Simulation summary

Y2NiGaSn5 (Amm2) was studied in r²SCAN, where its total moment μ_tot equals 0.00 μB per formula unit.
Within r²SCAN, fresnoite-type Rb2V3O8 (remark: the magnetic order is undecided) is found to have a total spin moment of 1.00 μB per formula unit.